| compound | symmetry | functional | remark | result |
|---|---|---|---|---|
| cadmium scandium sulfide CdSc2S4 | I-4 | PET-OMAD-S+D3(BJ) (machine-learned potential) | - | cell volume V (Z = 2) 338.9 Å³ |
| Sr3Zn | P4/mmm | r2SCAN | - | cell volume V 167.7 Å³; number of formula units Z 1 |
| Hg2ZnSSe2 | Cm | LDA | - | cell volume V 296.4 Å³; number of atoms in the cell 12; volume per atom 24.70 Å³ |
| copper scandium telluride CuScTe2 | P-4m2 | rev-vdW-DF2 | - | cell volume V (4 atoms) 116.5 Å³ |
| YTaN2O | P4mm | PBEsol | doubtful: it relaxed to a cell whose proportions differ from the given one's by over 8% | cell volume V (5 atoms) 66.47 Å³ |
| tantalum aluminum germanide Ta4AlGe | I422 | HSE06 | - | cell volume V (Z = 2) 201.9 Å³ |
| Ba4ScSbTa2O12 | P4/mmm | PBEsol | - | cell volume V (20 atoms) 285.2 Å³; volume per atom 14.26 Å³ |
| Fe-Ir compound FeIr2 | P-3m1 | PBEsol | - | cell volume V 39.57 Å³; number of atoms in the cell 3 |
| Sr3Cd2SnGe | C2/m | PBEsol | doubtful: it relaxed to a cell whose proportions differ from the given one's by over 8% | cell volume V 869.6 Å³; number of formula units Z 4 |
| pilsenite (Bi4Te3) | - | LDA | - | cell volume V (hexagonal axes) 694.9 Å³; number of formula units Z 3 |
| diamond-cubic germanium | - | PBEsol+SOC | - | cell volume V 182.6 Å³; number of atoms in the cell 8 |
| yttrium gallium nitride YGaN2 | R-3m | PBE | - | cell volume V (hexagonal axes, 12 atoms) 146.5 Å³; volume per atom 12.21 Å³ |
| PtCu6Al | R-3m | EAM (force field) | - | cell volume V (hexagonal axes, 24 atoms) 303.4 Å³; volume per atom 12.64 Å³ |
| strontium tin sulfide SrSnS3 | Cmcm | HSE06 | - | cell volume V (Z = 4) 459.0 Å³ |
| ordered Sr0.5Ca0.5 | P-3m1 | r2SCAN+rVV10 | - | cell volume V (6 atoms) 293.8 Å³ |
| indium | Pm-3m | PW91 | - | cell volume V (1 atom) 29.71 Å³; volume per atom 29.71 Å³ |
| perovskite YGaO3 | - | r2SCAN+rVV10 | - | cell volume V (Z = 4) 217.8 Å³ |
| AlB5N6 | P31m | SevenNet-l3i5 (machine-learned potential) | - | cell volume V 79.87 Å³; number of atoms in the cell 12 |
| ordered Sc0.6Ga0.2Al0.2N | I4mm | r2SCAN | - | cell volume V 210.0 Å³; number of atoms in the cell 20 |
| BaMgF4 | Cmc21 | HSEsol | - | cell volume V 341.3 Å³; number of atoms in the cell 24 |
| GeTc2O6 | P42/mnm | HSE06 | - | cell volume V 187.0 Å³; number of atoms in the cell 18 |
| LaSbS2Br2 | P21/c | PBE | - | cell volume V (48 atoms) 1485 Å³; volume per atom 30.94 Å³ |
| HfZr3Cu2 | P4mm | r2SCAN+D3(BJ)-ATM | - | cell volume V 113.4 Å³; number of atoms in the cell 6 |
| chalcopyrite zinc germanium arsenide | I-42d | HSEsol | - | cell volume V (Z = 4) 353.3 Å³ |